compound; symmetry; method; result
Sc3CoRh2; P-3m1; r2SCAN; "Sc 3d PDOS at EF (states/eV/Sc atom) 0.22; Co 3d PDOS at EF (states/eV/Co atom) 0.14; Rh 4d PDOS at EF (states/eV/Rh atom) 0.16"
CoNi; R-3m; r2SCAN; "Co 3d PDOS at EF (states/eV/Co atom) 0.76; Ni 3d PDOS at EF (states/eV/Ni atom) 0.88"
Ce6Mg23Si; Fm-3m; r2SCAN; "Ce 5d PDOS at EF (states/eV/Ce atom) 1.33; Ce 4f PDOS at EF (states/eV/Ce atom) 0.40; Si 3p PDOS at EF (states/eV/Si atom) 0.14"
Mg3Ni6Ga2; Im-3m; r2SCAN; "Ni 3d PDOS at EF (states/eV/Ni atom) 0.56; Ga 4s PDOS at EF (states/eV/Ga atom) 0.061; Ga 4p PDOS at EF (states/eV/Ga atom) 0.28"